{"formula": "tetragonal Rh1 Ti2", "sg": "#139", "case": "-1% [001] uniaxial strain", "xc": "HSE06", "min. optical phonon freq. at Γ (imag. as negative) [cm^-1]": 179.3}
{"formula": "tetragonal Cd4 O5 Sr1", "sg": "#87", "xc": "PET-MAD-S 1.6 (machine-learned potential)", "min. optical phonon freq. at Γ (imag. as negative) [cm^-1]": 108.6}
{"formula": "cubic Al1 Ca2 O6 V1", "sg": "#225", "xc": "N12", "min. optical phonon freq. at Γ (imag. as negative) [cm^-1]": -166.0, "n_e − n_o": 0.000}
{"formula": "rhombohedral ordered Sc0.5In0.25Al0.25N", "sg": "#166", "case": "-1.5% biaxial strain parallel to (0001)", "xc": "r2SCAN", "min. optical phonon freq. at Γ (imag. as negative) [cm^-1]": 124.5, "orientation-averaged phonon thermal conductivity at 300 K [W/mK]": 12.37, "κ_L perpendicular to c at 300 K [W/mK]": 14.71, "c-axis lattice thermal conductivity at 300 K [W/mK]": 7.680, "isotopically pure lattice thermal conductivity κ_pure at 300 K, averaged over x, y and z [W/mK]": 12.38}
{"formula": "orthorhombic In1 Pd2 Pt2", "sg": "#71", "xc": "PBEsol", "min. optical phonon freq. at Γ (imag. as negative) [cm^-1]": 63.87}
{"formula": "tetragonal Ag2 As1 Cu1 Te4", "sg": "#82", "case": "+1% biaxial strain parallel to (110)", "xc": "PET-OMAD-S (machine-learned potential)", "min. optical phonon freq. at Γ (imag. as negative) [cm^-1]": 23.10}
{"formula": "monoclinic Ba1 Nb1 O8 P2", "sg": "#12", "case": "+2.25% [100] uniaxial strain", "xc": "r2SCAN", "min. optical phonon freq. at Γ (imag. as negative) [cm^-1]": 58.37}
{"formula": "orthorhombic La2 Mg1 Sr1", "sg": "#25", "xc": "PET-OMat-S (machine-learned potential)", "min. optical phonon freq. at Γ (imag. as negative) [cm^-1]": 37.67}
{"formula": "orthorhombic ordered CsLaZn0.5Cd0.5S3", "sg": "#38", "xc": "PET-OMat-S+D3(BJ) (machine-learned potential)", "min. optical phonon freq. at Γ (imag. as negative) [cm^-1]": 34.61}
{"formula": "cubic F6 Mo1 Na1 Tl2", "sg": "#225", "case": "-1% biaxial strain parallel to (111)", "xc": "r2SCAN", "min. optical phonon freq. at Γ (imag. as negative) [cm^-1]": 20.04}
{"formula": "orthorhombic Ba1 Cu2 P4", "sg": "#70", "xc": "MACE-MPA-0 (machine-learned potential)", "min. optical phonon freq. at Γ (imag. as negative) [cm^-1]": -41.14}
{"formula": "tetragonal Pb1 Te2", "sg": "#140", "xc": "PBEsol", "min. optical phonon freq. at Γ (imag. as negative) [cm^-1]": -34.19}